Simulation summary

formula, space group, case, functional, percentage ratio of third-order to harmonic forces under classical thermal sampling, percentage contribution of four-phonon processes to the scattering of heat-carrying phonons, coherence contribution to lattice thermal conductivity in percent
BaV(PO4)2, C2/m, at 600 K, r2SCAN+U, 19, 27, 33
CrV2S6, P2/c, at 300 K, r2SCAN+rVV10, 17, 6, 4
ZnBeSe2, I-42d, at 600 K, r²SCAN, 26, 15, 2
Tl3AsO4, P63, at 300 K, r²SCAN, 18, 28, 26